Simulation summary

At the MACE-MPA-0 (machine-learned potential) level, SnRh2Ba in R-3m shows a lowest optical phonon at the zone centre (negative if imaginary) of 38.22 cm⁻¹.

At the r2SCAN level, Ca2AlO3F in P4/nmm shows a volume of 11.6 Å³/atom.

At the PBEsol level, Al3PAs2 in P3m1 shows a formation energy of -0.47 eV/atom.

According to HSE06, ordered BeTe0.75Se0.25 in I-42m has a calculated least direct gap of 2.74 eV.

At the MACE-MPA-0 (machine-learned potential) level, YLaS2 in P4/mmm (remark: without LO-TO splitting) shows a highest zone-center phonon frequency of 266 cm-1.

At the r2SCAN with HSE06 band edges level, N on O's site in SrSnO3 in Imma (site 8g at 0.25 0.04 0.25, in the growth that favours it most) (remark: The perfect crystal gains by a distortion that a defect or a carrier set off in another calculation, so it is probably unstable at 0 K, and these numbers are for the undistorted form) shows a formation energy with Fermi level in mid gap of 2.98 eV.

At the r2SCAN with HSE06 band edges level, F on S's site in Cu2CdSnSe2S2 in Fmm2 (in the growth that favours it most) (remark: further charges may be stable) shows a formation energy with Fermi level in mid gap of 0.98 eV.

At the r2SCAN level, GaZn2Cu3 in Cmmm shows an electrons per atom (filled shells, Ga 4p) of 3.1 and a band centre from the Fermi level (filled shells, Ga 4p) of -4.33 eV.